formula  space group  theory  result
EuRhC2  Amm2, orthorhombic  r²SCAN  volume of the conventional unit cell (8 atoms) 116.1 Å³; volume per atom 14.51 Å³
RbPbIrH6  P3m1, trigonal  PET-OMAD-S (machine-learned potential)  volume of the unit cell (9 atoms) 131.7 Å³
Pt4Br7F9  P1, triclinic  rev-vdW-DF2  volume of the conventional unit cell 399.4 Å³; number of formula units Z 1
LaCeOs4  R-3m, rhombohedral  r²SCAN  cell volume (hexagonal axes) 672.8 Å³; number of atoms in the cell 36
ThMnAl  Amm2, orthorhombic  r²SCAN  unit cell volume 503.0 Å³; number of atoms in the cell 24; volume per atom 20.96 Å³
ZnBe3Te4  Pmn2_1, orthorhombic  r²SCAN  volume of the conventional unit cell 384.3 Å³; number of atoms in the cell 16; volume per atom 24.02 Å³
TiVAs  P4/nmm  PET-MAD-S 1.6 (machine-learned potential)  cell volume (Z = 2) 88.82 Å³
C22H15Cl2O6P  P1, triclinic  SevenNet-0+D3(BJ) (machine-learned potential)  volume of the conventional unit cell 513.9 Å³; number of formula units Z 1
LiRhSi2  P2_1/m, monoclinic  HSEsol  unit cell volume 110.5 Å³; number of atoms in the cell 8
Cu2InAlO4  P-3m1, trigonal  RPBE  unit-cell volume (8 atoms) 101.1 Å³; volume per atom 12.63 Å³
ScGaN2  P3m1, trigonal  MACE-MPA-0 (machine-learned potential)  cell volume V 52.36 Å³; number of atoms in the cell 4; volume per atom 13.09 Å³
AuFeOSe  Cmme  GGA-PBE  volume of the unit cell 270.9 Å³; number of formula units Z 4
IrB  P-6m2, hexagonal  optB88-vdW  unit cell volume 22.17 Å³; number of formula units Z 1
TaRu3  P6_3/mmc, hexagonal  optB88-vdW  volume of the unit cell (Z = 2) 118.4 Å³; volume per atom 14.80 Å³
Ta2NbWSe6  R3, rhombohedral  TM  cell volume (hexagonal axes) 597.1 Å³; number of atoms in the cell 30
ZrTiO4  P2_1, monoclinic  r²SCAN  cell volume V 124.5 Å³; number of atoms in the cell 12; volume per atom 10.37 Å³